r2SCAN+rVV10 run on perovskite Ti3AlN(111) deposited on hexagonal ZnO(11-20) finished: shortest interfacial contact distance = 1.82 Å, potential step due to the interface dipole = 0.0233 eV
r2SCAN+rVV10 run on tetragonal NbAs(103) deposited on hexagonal WS2(0001) finished: shortest interfacial contact distance = 3.11 Å, potential step due to the interface dipole = 0.01 eV
r2SCAN+rVV10 run on C2/m NbAs2(001) on P63mc AlN(10-10) finished: shortest interfacial contact distance = 2.10 Å, potential step due to the interface dipole = 0.435 eV
r2SCAN+rVV10 run on Pm-3n W(100) on I222 Ag2BaSnS4(001) finished: shortest interfacial contact distance = 2.39 Å, potential step due to the interface dipole = 0.584 eV
r2SCAN+rVV10 run on I41md NbP(001) on P3221 SiO2(01-11) finished: shortest interfacial contact distance = 2.20 Å
r2SCAN+rVV10 run on R-3m KLaTe2(10-11) on Fd-3m Si(100), fit 2 finished: shortest interfacial contact distance = 2.53 Å, potential step due to the interface dipole = -1.18 eV
r2SCAN+rVV10 run on delafossite PtCoO2(0001) deposited on cubic CaF2(111) finished: shortest interfacial contact distance = 2.13 Å, potential step due to the interface dipole = 1.60 eV
r2SCAN+rVV10 run on cubic SrTl(110) deposited on orthorhombic LiB3O5(100) finished: shortest interfacial contact distance = 2.42 Å, potential step due to the interface dipole = 0.06 eV
r2SCAN+rVV10 run on hexagonal Hf2S(10-10) deposited on zinc-blende BeTe(110) finished: shortest interfacial contact distance = 2.04 Å, potential step due to the interface dipole = 0.241 eV
r2SCAN+rVV10 run on hexagonal WC(10-10) deposited on cubic SrS(100) finished: shortest interfacial contact distance = 1.84 Å, potential step due to the interface dipole = 2.04 eV
r2SCAN+rVV10 run on hexagonal Ti2AlC(0001) deposited on rhombohedral MoS2(0001) finished: shortest interfacial contact distance = 2.45 Å, potential step due to the interface dipole = -0.262 eV
r2SCAN+rVV10 run on P-31m Ta2N(10-10) on F-43m ZnS(110) finished: shortest interfacial contact distance = 2.06 Å, potential step due to the interface dipole = -0.0997 eV